1. As3Te2S [P-3m1]: vdW-DF-cx unit-cell volume 289.4 Å³, number of formula units Z 2
2. Fe2PI [P-6m2]: revPBE volume of the unit cell (4 atoms) 73.39 Å³